Task: estimate the r2SCAN result for Ca<sub>2</sub>Pd<sub>5</sub>SnGe<sub>2</sub> in P4/mbm.
Answer: reflectance (450 nm) 45 %, reflectance (550 nm) 51 %, reflectance (633 nm) 61 % and reflectance (650 nm) 61 %